1. La3Pt2CuIn3 [P-62m]: SevenNet-l3i5 (machine-learned potential) elastic constant C44 22.22 GPa, ν_H 0.390, longitudinal wave speed c_L in a polycrystal 3.328 km s⁻¹, transverse wave speed c_T in a polycrystalline solid 1.416 km s⁻¹, elastic-constant Debye temperature T_D 164.8 K
2. tetragonal GaPtCoTi [I-4m2]: MACE-MPA-0 (machine-learned potential) elastic constant C44 76.28 GPa, ν_H 0.340
3. Hg5S3SeTe [R3m]: Stillinger-Weber (force field) elastic constant C44 18.13 GPa, ν_H 0.351, longitudinal wave speed c_L in a polycrystal 3.221 km s⁻¹, transverse wave speed c_T in a polycrystalline solid 1.542 km s⁻¹, elastic-constant Debye temperature T_D 171.8 K
4. rhombohedral Pt3CoCa2 [R-3m]: MACE-MPA-0 (machine-learned potential) (remark: not the ground state) elastic constant C44 40.72 GPa, ν_H 0.302, longitudinal wave speed c_L in a polycrystal 3.979 km s⁻¹, transverse wave speed c_T in a polycrystalline solid 2.120 km s⁻¹, elastic-constant Debye temperature T_D 267.9 K
5. hexagonal SnZr6Ag [P-6m2]: PET-OMAD-S (machine-learned potential) elastic constant C44 34.70 GPa, ν_H 0.354, longitudinal wave speed c_L in a polycrystal 4.362 km s⁻¹, transverse wave speed c_T in a polycrystalline solid 2.074 km s⁻¹, elastic-constant Debye temperature T_D 251.6 K
6. rhombohedral Zn4Cd3Se7 [R3]: Stillinger-Weber (force field) elastic constant C44 27.56 GPa, ν_H 0.290, longitudinal wave speed c_L in a polycrystal 4.287 km s⁻¹, transverse wave speed c_T in a polycrystalline solid 2.333 km s⁻¹, elastic-constant Debye temperature T_D 265.8 K
7. TiMo5Ir2 [P-4m2]: MACE-MPA-0 (machine-learned potential) elastic constant C44 49.00 GPa, ν_H 0.372, longitudinal wave speed c_L in a polycrystal 5.114 km s⁻¹, transverse wave speed c_T in a polycrystalline solid 2.310 km s⁻¹, elastic-constant Debye temperature T_D 313.2 K
8. tetragonal ZnCuY2 [P4/mmm]: MACE-MPA-0 (machine-learned potential) elastic constant C44 41.60 GPa, ν_H 0.280, longitudinal wave speed c_L in a polycrystal 4.349 km s⁻¹, transverse wave speed c_T in a polycrystalline solid 2.405 km s⁻¹, elastic-constant Debye temperature T_D 284.1 K
9. trigonal Zn4HgCdS6 [P3m1]: PET-OMAD-S+D3(BJ) (machine-learned potential) elastic constant C44 20.82 GPa, ν_H 0.348, longitudinal wave speed c_L in a polycrystal 4.521 km s⁻¹, transverse wave speed c_T in a polycrystalline solid 2.183 km s⁻¹, elastic-constant Debye temperature T_D 267.2 K
10. tetragonal CoLaSiP [P4/nmm], same cell size and shape as LaIrSiP: PET-OMat-S (machine-learned potential) elastic constant C44 37.89 GPa, ν_H 0.248, longitudinal wave speed c_L in a polycrystal 4.815 km s⁻¹, transverse wave speed c_T in a polycrystalline solid 2.786 km s⁻¹, elastic-constant Debye temperature T_D 338.9 K
11. rhombohedral Cu6Ni [R-3]: EAM (force field) elastic constant C44 47.55 GPa, ν_H 0.321, longitudinal wave speed c_L in a polycrystal 4.844 km s⁻¹, transverse wave speed c_T in a polycrystalline solid 2.485 km s⁻¹, elastic-constant Debye temperature T_D 365.0 K
12. rhombohedral InZnPd4Sc2 [R-3m]: PET-OMAD-S (machine-learned potential) elastic constant C44 22.32 GPa, ν_H 0.400, longitudinal wave speed c_L in a polycrystal 4.297 km s⁻¹, transverse wave speed c_T in a polycrystalline solid 1.756 km s⁻¹, elastic-constant Debye temperature T_D 233.7 K
13. tetragonal Y4CSn2 [I4/mmm]: SevenNet-l3i5 (machine-learned potential) elastic constant C44 11.57 GPa, ν_H 0.334, longitudinal wave speed c_L in a polycrystal 4.221 km s⁻¹, transverse wave speed c_T in a polycrystalline solid 2.106 km s⁻¹, elastic-constant Debye temperature T_D 236.4 K
14. Pb5HgSe3Te3 [P3m1]: GFN1-xTB (tight binding) (remark: doubtful: the cell is unstable against strain in DFT) elastic constant C44 86.61 GPa, ν_H 0.300, longitudinal wave speed c_L in a polycrystal 3.940 km s⁻¹, transverse wave speed c_T in a polycrystalline solid 2.106 km s⁻¹, elastic-constant Debye temperature T_D 232.1 K
15. trigonal VTi3Si2N2 [P-3m1]: PET-OMat-S (machine-learned potential) elastic constant C44 145.7 GPa, ν_H 0.265, longitudinal wave speed c_L in a polycrystal 8.260 km s⁻¹, transverse wave speed c_T in a polycrystalline solid 4.673 km s⁻¹, elastic-constant Debye temperature T_D 673.7 K
16. cubic IrRuMgGe [F-43m]: PBEsol elastic constant C44 92.35 GPa, polarization-averaged intraband plasma energy 6.168 eV, product of resistivity and electron mean free path, averaged over directions 11.12 10⁻¹⁶ Ω m², ν_H 0.300, longitudinal wave speed c_L in a polycrystal 5.351 km s⁻¹, transverse wave speed c_T in a polycrystalline solid 2.860 km s⁻¹
17. tetragonal Ca3AsBrCl2 [P4/mmm], same cell size and shape as Ca3PBrCl2: PET-MAD-S 1.6+D3(BJ) (machine-learned potential) elastic constant C44 21.46 GPa, ν_H 0.226, longitudinal wave speed c_L in a polycrystal 5.247 km s⁻¹, transverse wave speed c_T in a polycrystalline solid 3.120 km s⁻¹, elastic-constant Debye temperature T_D 344.4 K
18. trigonal Bi2ZrTi3P2 [P3m1], same cell size and shape as Hf3ZrBi2P2: PET-OMat-S (machine-learned potential) elastic constant C44 52.20 GPa, ν_H 0.231, longitudinal wave speed c_L in a polycrystal 4.184 km s⁻¹, transverse wave speed c_T in a polycrystalline solid 2.476 km s⁻¹, elastic-constant Debye temperature T_D 292.8 K
19. VMoF6 [R-3]: PBEsol elastic constant C44 47.70 GPa, largest local magnetic moment (spin contribution) 1.852 Bohr magnetons, ν_H 0.124, longitudinal wave speed c_L in a polycrystal 3.901 km s⁻¹, transverse wave speed c_T in a polycrystalline solid 2.556 km s⁻¹, elastic-constant Debye temperature T_D 351.7 K
20. LaYCu2Ni2 [P-3m1]: PET-OMat-S (machine-learned potential) elastic constant C44 22.77 GPa, ν_H 0.392, longitudinal wave speed c_L in a polycrystal 3.924 km s⁻¹, transverse wave speed c_T in a polycrystalline solid 1.657 km s⁻¹, elastic-constant Debye temperature T_D 209.6 K
21. rhombohedral Sn2Pb2SeTe3 [R-3m]: MACE-MPA-0 (machine-learned potential) elastic constant C44 31.47 GPa, ν_H 0.274, longitudinal wave speed c_L in a polycrystal 3.047 km s⁻¹, transverse wave speed c_T in a polycrystalline solid 1.701 km s⁻¹, elastic-constant Debye temperature T_D 176.3 K
22. hexagonal YRbO2 [P6_3/mmc], at 10 GPa: PET-MAD-S 1.6 (machine-learned potential) elastic constant C44 38.86 GPa, ν_H 0.304, longitudinal wave speed c_L in a polycrystal 5.925 km s⁻¹, transverse wave speed c_T in a polycrystalline solid 3.144 km s⁻¹, elastic-constant Debye temperature T_D 419.5 K
23. hexagonal CuPd5 [P-62m]: EAM (force field) elastic constant C44 36.31 GPa, ν_H 0.378, longitudinal wave speed c_L in a polycrystal 4.661 km s⁻¹, transverse wave speed c_T in a polycrystalline solid 2.065 km s⁻¹, elastic-constant Debye temperature T_D 285.0 K
24. rhombohedral Ga2Y2Se [R-3m]: SevenNet-0 (machine-learned potential) elastic constant C44 31.64 GPa, ν_H 0.355, longitudinal wave speed c_L in a polycrystal 4.046 km s⁻¹, transverse wave speed c_T in a polycrystalline solid 1.917 km s⁻¹, elastic-constant Debye temperature T_D 226.7 K